[r2SCAN with the gap of VASP's G0W0 from r2SCAN, with independent particles] AgSnF6 (space group P-1, triclinic), gap: G0W0, wavelength: 365, period: 100, width: 30, height: 150: optical constant n of the film at a wavelength of 365 nm = 1.62, optical constant k of the film at 365 nm = 0.00
[r2SCAN+rVV10, with independent particles] Ba3Sn2 (space group P43212, tetragonal), gap: own, wavelength: 365, period: 100, width: 30, height: 150: optical constant n of the film at a wavelength of 365 nm = 2.20, optical constant k of the film at 365 nm = 2.39